Simulation summary

crystal & symmetry & system & theory & remark & result \\
\hline
monoclinic La$_4$Bi$_2$PTe & P2/m, #10 & - & r2SCAN+rVV10 & - & permittivity at 633 nm (ε1) 9.1; permittivity at 633 nm (ε2) 7.2 \\
Ba2SrAl2P4 & C2/m & - & r2SCAN+rVV10 & - & electron density of states mass 0.49 m_e; effective density of conduction states at 300 K 8.7e+18 per cm³; distance to the next conduction band 1.06 eV; hole mass 0.70 m_e; hole density of states mass 1.2 m_e; effective density of valence states at 300 K 3.3e+19 per cm³ \\
monoclinic RbKRuO$_4$ & P2$_1$/m, #11 & - & r2SCAN shifted to the HSE06 gap & - & refractive index at 589 nm (at 6° from b) 1.83; refractive index at 589 nm (at 4° from c) 1.86; refractive index at 589 nm (nearly perpendicular to the bc plane) 1.88 \\
rhombohedral LaNi$_2$Pt & R$\bar{3}$m, #166 & - & r²SCAN & - & resistivity times mean free path along worst axis 23.9 ×10⁻¹⁶ Ω m²; spin polarisation of current 15 % \\
Ni8SiAs2 & C2/m & - & r²SCAN & - & elastic constant (C46) 9.7 GPa \\
hexagonal Sr$_5$Ga$_2$Al$_3$Sn & P$\bar{6}$m2, #187 & - & r²SCAN & - & plasma frequency 2.46 eV; rms Fermi velocity 4.29 ×10⁵ m/s; resistivity times mean free path 36.7 ×10⁻¹⁶ Ω m²; lowest plasma frequency 2.20 eV; highest plasma frequency 2.57 eV; resistivity times mean free path along best axis 33.3 ×10⁻¹⁶ Ω m² \\
tetragonal Fe$_2$GeO$_4$ & I4$_1$/a, #88 & T/K = 600 & r2SCAN+U & - & cubic forces at classical thermal displacements percent of harmonic 25; four phonon percent of heat carrying phonons scattering 7; tunnelling percent of conductivity 12 \\
monoclinic Ba$_2$MgGa$_2$As$_4$ & C2/m, #12 & - & r2SCAN+rVV10 & - & quadrupole coupling size (Mg) 13.3 MHz; highest NQR line (Mg) 3.98 MHz; field gradient Vzz (Ga) -5.30 ×10²¹ V/m²; field gradient's asymmetry (Ga) 0.79; quadrupole coupling size (Ga) 21.9 MHz; highest NQR line (Ga) 12.0 MHz \\
tetragonal CaZn$_2$GaSi & I$\bar{4}$m2, #119 & - & r2SCAN+SOC & - & volume 18.2 Å³/atom \\
tetragonal CaAlGeF & P4/nmm, #129 & T/K = 600 & r²SCAN & - & lattice thermal conductivity (a) 3.2 W/(m K); lattice thermal conductivity (b) 3.2 W/(m K); lattice thermal conductivity (c) 1.3 W/(m K) \\
Ga3NP2 & R3 & S substituting for P (site 2 of 2), 1 in 8 & r²SCAN & - & lattice constant a 6.327 Å; lattice constant c 17.82 Å; mean distance from the doped site to its 4 nearest neighbours 2.463 Å; change in volume per atom 1.239 % \\
orthorhombic CuGaS$_2$ & Pmn2$_1$, #31 & electrons & HSE06+SOC & - & highest power factor over relaxation time (with a coefficient of at least 100 microvolt per K, 600 K) 4.5 ×10¹⁰ W/(m K² s); highest power factor over relaxation time (with a coefficient of at least 100 microvolt per K, 900 K) 11 ×10¹⁰ W/(m K² s) \\
CaPdPt2Si2 & P-3m1 & - & r²SCAN & - & states at the Fermi level 0.34 per eV per atom \\
tetragonal CdGeBi$_2$ & I$\bar{4}$2d, #122 & - & PBEsol & without LO-TO splitting & highest zone-center phonon 183 cm-1 \\
monoclinic Sn$_2$SiSe$_4$ & Cm, #8 & - & r2SCAN+rVV10 & - & energy above hull 81 meV/atom; cohesive energy 3.63 eV/atom; density 4.68 g/cm³; formation energy with spin-orbit coupling -0.402 eV/atom \\
C7H8AuBrN2 & P-1 & - & r2SCAN+rVV10 & - & energy above hull 343 meV/atom; cohesive energy 4.55 eV/atom; density 3.12 g/cm³; formation energy with spin-orbit coupling 0.062 eV/atom \\
Cu2SiS2Te & Imm2 & at 4 GPa & PBEsol & - & lowest optical phonon at the zone centre (negative if imaginary) 64.41 cm⁻¹ \\
NaCu2O3 & Pmmn & - & r²SCAN & - & formation energy -0.97 eV/atom \\
YNbO4 & C2/m & Y vacancy & r2SCAN with HSE06 band edges & By its imaginary polar vibration the perfect crystal would distort at 0 K, and these numbers are for the undistorted form & zero phonon line (electron capture at charge +1) 3.06 eV \\
a-Si$_{0.58}$H$_{0.42}$ (density 2.048 g/cm³) & - & - & r2SCAN+rVV10 & a learned potential made the glass & Cahill-Pohl minimum thermal conductivity at 300 K 1.1 W/(m K); Cahill-Pohl minimum thermal conductivity at high temperature 1.4 W/(m K); longitudinal speed of sound 6.68 km/s; transverse speed of sound 3.67 km/s \\
CaTiO$_3$(100) on NiSi$_3$P$_4$(102) & - & - & r2SCAN+rVV10 with HSE06 band edges & - & valence offset (film less substrate) -3.64 eV; conduction offset (film less substrate) -0.63 eV \\
monoclinic N$_2$SeS$_2$O$_2$ & C2/c, #15 & - & r2SCAN+rVV10 & - & energy above hull 361 meV/atom; cohesive energy 3.56 eV/atom; density 2.77 g/cm³ \\
orthorhombic RbGd$_2$CuSe$_4$(100) & Cmcm, #63 & RbGd$_2$CuSe$_4$-terminated, with RbGd$_2$CuSe$_4$ beneath & r2SCAN+rVV10 & - & moment within spheres of topmost atoms (Gd) 6.98 μB \\
Ac2SiI2 & R-3m & - & r2SCAN+rVV10 & - & hole mass (in the ab plane) 0.61 m_e; hole mass (along c) 21 m_e \\